Calculated properties

Calculations on ScPd7 (Fm-3m) with r2SCAN yield a Fermi-level DOS projected onto Sc 3d orbitals (per eV per Sc atom) of 0.11 and a Fermi-level DOS projected onto Pd 4d orbitals (per eV per Pd atom) of 0.92.
With PBEsol+SOC, we obtain for tetragonal PdRuSc2 (P4/mmm, no. 123) a density of states within about 0.2 eV of the Fermi energy of 0.307 states/eV per atom.
Calculations on monoclinic Ga7Ag2Sr3 (C2/m, no. 12) with r2SCAN yield a density of states within about 0.4 eV of the Fermi energy of 0.358 states/eV per atom.
Calculations on ZrNi2Si2 (I4/mmm) (+1% biaxial strain in the (100) plane) with r²SCAN+SOC yield a calculated electronic band gap of 0.0 eV.